{"formula": "eta-manganese(II) nitride", "sg": "I4/mmm, No. 139", "xc": "r²SCAN+rVV10", "volume of the conventional unit cell (Z = 2) [Å³]": 104.6, "volume per atom [Å³]": 10.46}
{"formula": "ZnW3", "sg": "Pm-3n, No. 223", "xc": "HSE", "volume of the conventional unit cell [Å³]": 121.3, "number of formula units Z": 2}
{"formula": "B17C5", "sg": "C2, No. 5", "xc": "r²SCAN", "volume of the conventional unit cell (88 atoms) [Å³]": 623.9}
{"formula": "cadmium sulfide", "sg": "P3_221, No. 154", "xc": "LDA", "volume of the conventional unit cell (6 atoms) [Å³]": 120.2}